compound & space group & functional & result \\
\hline
tetragonal Mg₄Rb₂Cs₂Sb₃As & I4mm & HISS & Debye temperature from elastic constants 187.6 K \\
YZrSn & P4/nmm & r²SCAN & bare conduction-electron plasma energy Ep 2.66 eV; minimum principal-axis bare plasma energy ħω_p,min 1.49 eV; position of the lowest plasmon resonance 14.45 eV; absorptance averaged over the solar spectrum in the opaque limit 51 %; daylight transmittance of a 10 nm film 23 %; spectral width of the hyperbolic regime 0.00 eV \\